DFT-PBEsol run on Al5Co4Pt (space group No. 83) finished: density = 7.918 g cm⁻³, mean NN distance = 2.451 Å, a-axis length = 6.412 Å, unit-cell parameter c = 2.886 Å, average distance from the Co site to its 8 nearest neighbors = 2.467 Å
DFT-r2SCAN run on Co3VY (space group No. 59), treated as non-magnetic finished: density = 7.29 g cm⁻³, cohesive energy (E_coh) = 4.49 eV atom⁻¹, density of states at the Fermi level = 1.717 per eV per atom